DFT results

| compound | symmetry | method | energy advantage of parallel spin alignment over the best alternative arrangement [meV per magnetic atom] |
|---|---|---|---|
| Li2Ni2Mo3O12 | P-1 | r2SCAN+U | -2 |